Task: estimate the PET-MAD-S 1.6 (machine-learned potential) result for Ca2GeTe2F2 (space group P-4m2).
Answer: unit-cell volume 165.6 Å³ and number of formula units Z 1

Task: estimate the DFT (PBE) result for the tantalum cobalt boride TaCoB3 (space group Cmcm).
Answer: unit-cell volume 174.6 Å³, number of atoms in the cell 20 and volume per atom 8.730 Å³

Q: What does DFT (r2SCAN) give for Ba3IrO5 (space group Immm)?
A: The unit-cell volume is 300.1 Å³, the number of formula units Z is 2 and the volume per atom is 16.67 Å³.

Task: estimate the r²SCAN+rVV10 result for Bi5O7F (space group C2/m).
Answer: unit-cell volume (Z = 4) 889.2 Å³

Task: estimate the r²SCAN+rVV10 result for the lithium radium bismuth selenide LiRa2BiSe (space group P63/mmc).
Answer: unit-cell volume 370.0 Å³, number of atoms in the cell 10 and volume per atom 37.00 Å³

Q: What does PET-OMat-S (machine-learned potential) give for LiAgSnSbAs (space group Pmm2)?
A: The unit-cell volume (Z = 1) is 130.3 Å³.

Task: estimate the DFT (PBEsol) result for CoNi3Ge2Si2 (space group Pm).
Answer: unit-cell volume (Z = 1) 99.15 Å³

Task: estimate the DFT (PBE) result for Mg2Zn4SSe5 (space group P3m1).
Answer: unit-cell volume (12 atoms) 288.8 Å³

Task: estimate the rigid-ion Morse (force field) result for SnSi2O6 (space group C2).
Answer: unit-cell volume 266.9 Å³ and number of formula units Z 2

Task: estimate the DFT (r2SCAN) result for intermetallic Mg6MnRh5 (space group Cmmm).
Answer: unit-cell volume (Z = 2) 363.6 Å³

Q: What does r²SCAN+rVV10 give for the tin telluride Sn5Te6 (space group C2/m)?
A: The unit-cell volume is 707.1 Å³ and the number of atoms in the cell is 22.

Q: What does DFT (PBEsol) give for bcc Rb?
A: The unit-cell volume (2 atoms) is 172.1 Å³.

Task: estimate the DFT (r2SCAN) result for the indium telluride In2Te5 (space group I4/m).
Answer: unit-cell volume (14 atoms) 500.5 Å³

Task: estimate the vdW-DF2 result for alpha-MnSO4.
Answer: unit-cell volume 307.7 Å³, number of atoms in the cell 24 and volume per atom 12.82 Å³

Task: estimate the PET-OMat-S (machine-learned potential) result for Sn5GeSi2 (space group I-42m).
Answer: unit-cell volume 488.8 Å³, number of formula units Z 2 and volume per atom 30.55 Å³

Q: What does r²SCAN+rVV10 give for C6H16O4SSn (space group P-1)?
A: The unit-cell volume is 519.7 Å³ and the number of atoms in the cell is 56.

Q: What does MEAM (force field) give for Ni (space group I4/mmm)?
A: The unit-cell volume is 21.83 Å³ and the number of atoms in the cell is 2.

Task: estimate the HSE06+D3 result for Sb3Te2S (space group P-3m1).
Answer: unit-cell volume (Z = 2) 332.6 Å³

Q: What does DFT (r2SCAN) give for the manganese ruthenium hydride MnRuH3 (space group R-3c)?
A: The unit-cell volume (hexagonal axes) is 236.1 Å³ and the number of atoms in the cell is 30.

Q: What does optPBE-vdW give for RuNO2F6 (space group Cmmm)?
A: The unit-cell volume is 265.4 Å³ and the number of atoms in the cell is 20.

Q: What does r²SCAN+rVV10 give for the strontium calcium telluride SrCaTe2 (space group P4/mmm)?
A: The unit-cell volume is 138.5 Å³ and the number of formula units Z is 1.

Task: estimate the hybrid DFT (HSE06) result for In3GaP4 (space group Pm-3m).
Answer: unit-cell volume 158.0 Å³ and number of formula units Z 1

Q: What does DFT (r2SCAN) give for one-dimensional long-period superstructure PdCu3 (space group P4/mmm)?
A: The unit-cell volume is 346.6 Å³ and the number of formula units Z is 7.

Task: estimate the BEEF-vdW result for MgLa2SiO6 (space group R-3).
Answer: unit-cell volume (hexagonal axes, 30 atoms) 342.0 Å³

Q: What does hybrid DFT (HSE06) give for Sn2Si3Ge5 (space group R3m)?
A: The unit-cell volume (hexagonal axes) is 725.4 Å³ and the number of formula units Z is 3.

Q: What does AM05 give for SnSiO4 (space group F-43m)?
A: The unit-cell volume is 552.8 Å³ and the number of formula units Z is 4.

Task: estimate the DFT (r2SCAN) result for the niobium cobalt germanide Nb2Co3Ge (space group P63/mmc).
Answer: unit-cell volume 155.1 Å³, number of formula units Z 2 and volume per atom 12.92 Å³

Task: estimate the MACE-MPA-0 (machine-learned potential) result for NiRuCuAl (space group F-43m).
Answer: unit-cell volume 200.6 Å³ and number of atoms in the cell 16

Task: estimate the PET-MAD-S 1.6 (machine-learned potential) result for Cs4Ag2PAs (space group Amm2).
Answer: unit-cell volume 575.0 Å³, number of formula units Z 2 and volume per atom 35.94 Å³

Q: What does vdW-DF-cx give for the lithium aluminum fluoride LiAlF4 (space group P-43m)?
A: The unit-cell volume is 73.53 Å³ and the number of atoms in the cell is 6.

Task: estimate the r²SCAN+rVV10 result for NaNbOF4 (space group Cc).
Answer: unit-cell volume (Z = 4) 410.5 Å³

Task: estimate the DFT-LDA result for InAlPAs (space group Pm).
Answer: unit-cell volume 188.7 Å³, number of formula units Z 2 and volume per atom 23.59 Å³